Crystal, Symmetry, Case, Method, Tensile surface stress averaged over directions [N/m]
titanium (Ti), "Cmcm, orthorhombic", "(0 2 1) surface plane, top layer Ti, then Ti and Ti", r2SCAN, 0.7